Simulation summary

Within HSE06 hybrid DFT, Mg₃PtGa₃Ge₂(10-10) in P-62m, #189 (17.5 Å thin film) is found to have a density of states within about 0.2 eV of the Fermi energy of 0.190 states/eV per atom.
Within r2SCAN meta-GGA, HfPd₂Ag in P4/mmm, #123 is found to have a lattice parameter a of 3.411 Å and a lattice parameter c of 5.796 Å.
Na₇Ga₂P₅ in P2₁/m, #11 was studied in r2SCAN meta-GGA, where its main component Vzz of the EFG tensor at Ga equals 1.58 ×10²¹ V/m², its ηQ(Ga) equals 0.77, its unsigned quadrupole coupling constant (QCC) of Ga equals 6.52 MHz and its highest Ga NQR frequency equals 3.57 MHz.
Within HSE06 + SOC, positive charge carriers (holes) in trigonal yttrium oxysulfide is found to have a Seebeck coefficient at room temperature and a carrier concentration of 1e+18 cm⁻³ of 583 μV K⁻¹, a Seebeck coefficient at room temperature and a carrier concentration of 1e+19 cm⁻³ of 387 μV K⁻¹, a Seebeck coefficient at room temperature and a carrier concentration of 1e+20 cm⁻³ of 206 μV K⁻¹ and a Seebeck coefficient at room temperature and a carrier concentration of 1e+21 cm⁻³ of 67 μV K⁻¹.
Within r2SCAN meta-GGA, Y₄Rh₇Sn₆ in Im-3m, #229 is found to have a N(EF) of 0.49 per eV per atom.
sodium pentasulfide in Pnma, #62 was studied in r2SCAN meta-GGA, where its ΔE(VB1–VB2) equals 0.04 eV.
CaWB₄ in P6/mmm, #191 was studied in r2SCAN meta-GGA, where its main component Vzz of the EFG tensor at Ca equals -2.39 ×10²¹ V/m², its ηQ(Ca) equals 0.00, its unsigned quadrupole coupling constant (QCC) of Ca equals 2.36 MHz, its highest Ca NQR frequency equals 0.506 MHz, its main component Vzz of the EFG tensor at W equals -3.89 ×10²¹ V/m² and its ηQ(W) equals 0.00.
K₂TiP₂ in Ibam, #72 was studied in r²SCAN+rVV10, where its mean atoms-in-molecules (AIM) charge on K equals 0.78 e, its mean atoms-in-molecules (AIM) charge on Ti equals 1.56 e and its mean atoms-in-molecules (AIM) charge on P equals -1.56 e.
C₃₂H₃₄N₂O₂S₂ in P-1, #2 was studied in r²SCAN+rVV10, where its DOS effective mass md* of the conduction band equals 5.8 m0, its conduction band effective density of states Nc at room temperature equals 3.5e+20 per cm³, its energy separation between the two lowest conduction bands equals 2.10 eV, its hole effective mass equals 6.1 m0, its density of states effective mass of holes equals 4.8 m0 and its Nv at room temperature equals 2.7e+20 per cm³.
Within HSE06 hybrid DFT, PbBi₆O₄(PO₄)₄ in P-1, #2 is found to have a calculated minimum direct energy gap of 4.84 eV, a calculated Eg (with SOC) of 4.15 eV and a calculated minimum vertical band gap in the presence of SOC of 4.25 eV.
elpasolite Cs₂KCrF₆ was studied in r2SCAN meta-GGA, where its formation enthalpy equals -3.17 eV per atom.
Within BEEF-vdW, Heusler Pd₂MnSn is found to have a lattice parameter a of 6.485 Å. Experiment gives it a = 6.38 Å (L21, 298 K).
Within r2SCAN meta-GGA, Ca₅Al₉ in R-3m, #166 is found to have an aluminum 3p occupation number per atom of 2.6 and a centre of gravity of the occupied Al 3p states with respect to the Fermi energy of -2.68 eV.
Within r2SCAN meta-GGA, Rh2InSn in I4/mmm is found to have a calculated VBM–CBM gap of 0.00 eV.
Within r2SCAN meta-GGA, CaSc₃Pt₄ in P4/mmm, #123 is found to have a volume-specific absorption cross-section σ_abs/V of a small sphere in H₂O (400–700 nm) of 35 μm²/μm³ and a volume-specific absorption cross-section σ_abs/V of a small sphere in H₂O (700–1350 nm) of 5.0 μm²/μm³.
Within HSE06 hybrid DFT, Rb3TaSeTe3 in Cm (Cm order with 53% unlike pairs) (remark: doubtful: a label or description may not fit the structure that was computed) is found to have a calculated VBM–CBM gap of 2.20 eV.